The (20-1) facet of Mg3NiGa3 (space group C2/m, No. 12) was studied in r²SCAN (remark: on (20−1), next to Mg and Ni), where its E_ads(dissociated H2, adjacent fragments, r2SCAN) equals -0.02 eV.